Computed values

tetragonal InBe2AgTe4 (No. 82) / PET-OMAD, harmonic (on a structure that the potential relaxed and DFT didn't) / ω_upper/ω_lower of the lowest phonon gap (MLIP, 1 if none): 2.25 / zero-point energy from a machine-learned potential: 34.8 meV per atom / S_vib (298 K, MLIP): 294.4 J/(mol K) / harmonic vibrational heat capacity at T = 298 K using a machine-learning force field (MLFF): 180.8 J/(mol K)
NaBiTi2O6 (P1) / a learned potential, harmonic, on a structure that the potential relaxed and DFT didn't / ω_upper/ω_lower of the lowest phonon gap (MLIP, 1 if none): 1.01 / zero-point energy from a machine-learned potential: 62.5 meV per atom / S_vib (298 K, MLIP): 215 J/(mol K)
rhombohedral Ca3NaSbO6 (No. 167), element: Sb / a learned potential, harmonic, on a structure that the potential relaxed and DFT didn't / ω_upper/ω_lower of the lowest phonon gap (MLIP, 1 if none): 1.05 / zero-point energy from a machine-learned potential: 61.8 meV per atom / S_vib (298 K, MLIP): 216 J/(mol K) / centroid of the Sb partial VDOS from a machine-learned force field (MLFF): 256 1/cm / rms displacement of Sb along one axis at 298 K from a machine-learned potential: 0.055 Å
rhombohedral Zn2P2Se6 (No. 148) / a learned potential, harmonic, on a structure that the potential relaxed and DFT didn't / ω_upper/ω_lower of the lowest phonon gap (MLIP, 1 if none): 1.06 / zero-point energy from a machine-learned potential: 34.4 meV per atom / S_vib (298 K, MLIP): 352 J/(mol K)
orthorhombic ordered Zr0.25Ti0.75H (No. 65), element: H / a learned potential, harmonic, on a structure that the potential relaxed and DFT didn't / ω_upper/ω_lower of the lowest phonon gap (MLIP, 1 if none): 3.46 / zero-point energy from a machine-learned potential: 140.9 meV per atom / S_vib (298 K, MLIP): 30.2 J/(mol K) / centroid of the H partial VDOS from a machine-learned force field (MLFF): 1318 1/cm / rms displacement of H along one axis at 298 K from a machine-learned potential: 0.128 Å
cubic In8Co16Zr7Sc (No. 225) / a learned potential, harmonic, on a structure that the potential relaxed and DFT didn't / ω_upper/ω_lower of the lowest phonon gap (MLIP, 1 if none): 1.08 / zero-point energy from a machine-learned potential: 32.2 meV per atom / S_vib (298 K, MLIP): 1005 J/(mol K)
MgU2O2Te2 (P-4m2) / PET-OMat, harmonic (on a structure that the potential relaxed and DFT didn't) / ω_upper/ω_lower of the lowest phonon gap (MLIP, 1 if none): 1.31 / zero-point energy from a machine-learned potential: 30.9 meV per atom / S_vib (298 K, MLIP): 258.3 J/(mol K) / harmonic vibrational heat capacity at T = 298 K using a machine-learning force field (MLFF): 162.4 J/(mol K)
cubic Pt3Zr3Sb4 (No. 220), element: Sb / a learned potential, harmonic, on a structure that the potential relaxed and DFT didn't / ω_upper/ω_lower of the lowest phonon gap (MLIP, 1 if none): 1.13 / zero-point energy from a machine-learned potential: 25.9 meV per atom / S_vib (298 K, MLIP): 373 J/(mol K) / centroid of the Sb partial VDOS from a machine-learned force field (MLFF): 148 1/cm / rms displacement of Sb along one axis at 298 K from a machine-learned potential: 0.071 Å
Li2MgH4 (I4/mmm) / a learned potential, harmonic, on a structure that the potential relaxed and DFT didn't / ω_upper/ω_lower of the lowest phonon gap (MLIP, 1 if none): 1 / zero-point energy from a machine-learned potential: 123.8 meV per atom / S_vib (298 K, MLIP): 72.8 J/(mol K)
monoclinic AlNaSi3O8 (No. 4), element: Na / a learned potential, harmonic, on a structure that the potential relaxed and DFT didn't / ω_upper/ω_lower of the lowest phonon gap (MLIP, 1 if none): 1.14 / zero-point energy from a machine-learned potential: 97.3 meV per atom / S_vib (298 K, MLIP): 199 J/(mol K) / centroid of the Na partial VDOS from a machine-learned force field (MLFF): 161 1/cm / rms displacement of Na along one axis at 298 K from a machine-learned potential: 0.158 Å [measured: AlNaSi3O8 (low albite): standard entropy = 207.3 J/(mol K) (298 K, complete Al,Si order, calorimetry)]
orthorhombic GaBiO3 (No. 26) / a learned potential, harmonic, on a structure that the potential relaxed and DFT didn't / ω_upper/ω_lower of the lowest phonon gap (MLIP, 1 if none): 1 / zero-point energy from a machine-learned potential: 60.6 meV per atom / S_vib (298 K, MLIP): 114.0 J/(mol K)
Sr4FeO5 (Immm) / a learned potential, harmonic, on a structure that the potential relaxed and DFT didn't / ω_upper/ω_lower of the lowest phonon gap (MLIP, 1 if none): 1.21 / zero-point energy from a machine-learned potential: 45.7 meV per atom / S_vib (298 K, MLIP): 258 J/(mol K)
hexagonal Bi2RuHf6 (No. 189), element: Ru, at: L / a learned potential, harmonic, on a structure that the potential relaxed and DFT didn't / ω_upper/ω_lower of the lowest phonon gap (MLIP, 1 if none): 1.08 / zero-point energy from a machine-learned potential: 20.5 meV per atom / S_vib (298 K, MLIP): 386.1 J/(mol K) / lowest phonon at L (negative if imaginary) by a learned potential: 39 cm⁻¹ / centroid of the Ru partial VDOS from a machine-learned force field (MLFF): 137 1/cm / rms displacement of Ru along one axis at 298 K from a machine-learned potential: 0.094 Å
tetragonal HfGeS (No. 129), element: Ge / a learned potential, harmonic, on a structure that the potential relaxed and DFT didn't / ω_upper/ω_lower of the lowest phonon gap (MLIP, 1 if none): 1 / zero-point energy from a machine-learned potential: 37.5 meV per atom / S_vib (298 K, MLIP): 86.7 J/(mol K) / centroid of the Ge partial VDOS from a machine-learned force field (MLFF): 196 1/cm / rms displacement of Ge along one axis at 298 K from a machine-learned potential: 0.063 Å
tetragonal Y2Ge2O7 (No. 92) / a learned potential, harmonic, on a structure that the potential relaxed and DFT didn't / ω_upper/ω_lower of the lowest phonon gap (MLIP, 1 if none): 1.22 / zero-point energy from a machine-learned potential: 72.7 meV per atom / S_vib (298 K, MLIP): 204 J/(mol K)
rhombohedral Ti2LaLiO6 (No. 146) / a learned potential, harmonic, on a structure that the potential relaxed and DFT didn't / ω_upper/ω_lower of the lowest phonon gap (MLIP, 1 if none): 1.26 / zero-point energy from a machine-learned potential: 65.0 meV per atom / S_vib (298 K, MLIP): 197 J/(mol K)
Ba3In2P4 (Pnnm) / a learned potential, harmonic, on a structure that the potential relaxed and DFT didn't / ω_upper/ω_lower of the lowest phonon gap (MLIP, 1 if none): 1.24 / zero-point energy from a machine-learned potential: 29.6 meV per atom / S_vib (298 K, MLIP): 328.5 J/(mol K)
tetragonal Ru2Ba2B2H (No. 115) / PET-OMAD, harmonic, on a structure that the potential relaxed and DFT didn't / ω_upper/ω_lower of the lowest phonon gap (MLIP, 1 if none): 1.56 / zero-point energy from a machine-learned potential: 58.8 meV per atom / S_vib (298 K, MLIP): 196.7 J/(mol K)
tetragonal TlCdBaH (No. 129) / PET-MAD, harmonic (on a structure that the potential relaxed and DFT didn't) / ω_upper/ω_lower of the lowest phonon gap (MLIP, 1 if none): 4.6 / zero-point energy from a machine-learned potential: 40.0 meV per atom / S_vib (298 K, MLIP): 168.0 J/(mol K) / harmonic vibrational heat capacity at T = 298 K using a machine-learning force field (MLFF): 85.6 J/(mol K)
CrBrCl (Pmn21) / PET-OMat, harmonic (on a structure that the potential relaxed and DFT didn't) / ω_upper/ω_lower of the lowest phonon gap (MLIP, 1 if none): 1.21 / zero-point energy from a machine-learned potential: 26.6 meV per atom / S_vib (298 K, MLIP): 124.2 J/(mol K) / harmonic vibrational heat capacity at T = 298 K using a machine-learning force field (MLFF): 70.8 J/(mol K)
monoclinic ordered Ag2I0.5Br2Cl0.5 (No. 8) / PET-MAD, harmonic (on a structure that the potential relaxed and DFT didn't) / ω_upper/ω_lower of the lowest phonon gap (MLIP, 1 if none): 1.89 / zero-point energy from a machine-learned potential: 14.6 meV per atom / S_vib (298 K, MLIP): 270.5 J/(mol K) / harmonic vibrational heat capacity at T = 298 K using a machine-learning force field (MLFF): 122.5 J/(mol K)
LaPtSi (I41md) / PET-MAD, harmonic, on a structure that the potential relaxed and DFT didn't / ω_upper/ω_lower of the lowest phonon gap (MLIP, 1 if none): 1.19 / zero-point energy from a machine-learned potential: 24.7 meV per atom / S_vib (298 K, MLIP): 124.2 J/(mol K)
hexagonal NaSiBO4 (No. 173) / a learned potential, harmonic, on a structure that the potential relaxed and DFT didn't / ω_upper/ω_lower of the lowest phonon gap (MLIP, 1 if none): 1.21 / zero-point energy from a machine-learned potential: 102.9 meV per atom / S_vib (298 K, MLIP): 98.7 J/(mol K)
tetragonal CrTiH3 (No. 129), element: H / a learned potential, harmonic, on a structure that the potential relaxed and DFT didn't / ω_upper/ω_lower of the lowest phonon gap (MLIP, 1 if none): 3.25 / zero-point energy from a machine-learned potential: 162.4 meV per atom / S_vib (298 K, MLIP): 51.5 J/(mol K) / centroid of the H partial VDOS from a machine-learned force field (MLFF): 1297 1/cm / rms displacement of H along one axis at 298 K from a machine-learned potential: 0.124 Å